Simulation summary

Q: What does PBEsol on HSE06 bands + spin-orbit coupling give for free holes in cristobalite-like GeSe2 (I-42d, No. 122)?
A: The charge-carrier drift mobility μ at a temperature of 300 K is 61 cm²/(V s), the weighted mobility (T = 300 K) is 40 cm²/(V s), the carrier diffusion coefficient at 300 K is 1.6 cm²/s, the carrier momentum relaxation time τm at T = 300 K is 23 fs, the percentage of resistivity due to acoustic-phonon scattering, rounded to the nearest 5 percent is 10 and the conductivity effective mass at 300 K is 0.66 mₑ.